Simulation summary

YAgGe in P63/mmc by HISS -> unit cell volume (6 atoms) 127.7 Å³, volume per atom 21.28 Å³
AcAgAs2 in P4/nmm, No. 129 by r2SCAN -> unit cell volume 194.9 Å³, number of atoms in the cell 8
Ti$_2$PtNiSi$_2$ in Pmn2$_1$ by MACE-MPA-0 (machine-learned potential) -> unit cell volume (12 atoms) 170.5 Å³, volume per atom 14.21 Å³
Ru2TaVO8 in Imm2 by PBEsol -> unit cell volume (24 atoms) 250.0 Å³
AlSb (aluminium antimonide) in P6$_3$/mmc by r2SCAN -> unit cell volume 93.60 Å³, number of atoms in the cell 4, volume per atom 23.40 Å³
ordered Sc$_2$TiMg$_{0.5}$Zn$_{0.5}$N in I4/mmm by PBEsol -> unit cell volume 319.3 Å³, number of atoms in the cell 20, volume per atom 15.96 Å³
MgY$_2$ in Cmcm by r2SCAN+D3(BJ)-ATM -> unit cell volume (Z = 4) 348.4 Å³
L12 AuCu3 in Pm-3m by LDA -> unit cell volume (Z = 1) 49.98 Å³
ordered Mg$_{0.5}$Zn$_{0.5}$O in C2/c by MACE-MPA-0 (machine-learned potential) -> unit cell volume 317.2 Å³, number of atoms in the cell 32, volume per atom 9.912 Å³
rock-salt ScN in Fm-3m by r2SCAN -> unit cell volume 90.96 Å³, number of atoms in the cell 8, volume per atom 11.37 Å³
MgCd4S5 in R3m by PET-MAD-S 1.6 (machine-learned potential) -> unit cell volume (hexagonal axes, 30 atoms) 744.4 Å³
ZrPdS4 in P2/m by rVV10 -> unit cell volume (6 atoms) 125.6 Å³
Rb$_2$ZrSb$_2$Te$_6$ in C2/m by r2SCAN+rVV10 -> unit cell volume (Z = 2) 839.5 Å³, volume per atom 38.16 Å³
LaY$_2$RhPd$_2$Ge$_3$ in Amm2 by r2SCAN -> unit cell volume 357.4 Å³, number of atoms in the cell 18
delta-GaSe in P63mc by PBE+D3(BJ) -> unit cell volume 393.6 Å³, number of formula units Z 8, volume per atom 24.60 Å³
CuSi$_2$P$_3$ in Cm by SevenNet-l3i5 (machine-learned potential) -> unit cell volume 214.1 Å³, number of formula units Z 2
ordered KIn$_{0.5}$Al$_{0.5}$Te$_2$ in I$\bar{4}$2m by r2SCAN+rVV10 -> unit cell volume 526.1 Å³, number of atoms in the cell 16, volume per atom 32.88 Å³
CuGaW$_2$O$_8$ in C2/c by PBEsol -> unit cell volume (Z = 4) 511.2 Å³
Ta$_3$SbSe$_{10}$ in Pmm2 by RPBE -> unit cell volume 461.7 Å³, number of atoms in the cell 14
Pd2Sn3 in P63/mmc by mBEEF -> unit cell volume (Z = 2) 210.4 Å³, volume per atom 21.04 Å³
ScInO$_3$ in R3c by PBEsol -> unit cell volume (hexagonal axes, 30 atoms) 364.3 Å³, volume per atom 12.14 Å³
NaSn(HPO$_4$)F in P2$_1$/c by r2SCAN+rVV10 -> unit cell volume 457.9 Å³, number of atoms in the cell 36
TaW3Si8 in Pmmm by AM05 -> unit cell volume 162.7 Å³, number of formula units Z 1
TaV$_5$C$_6$ in C2/m by r2SCAN+D3(BJ) -> unit cell volume 221.2 Å³, number of formula units Z 2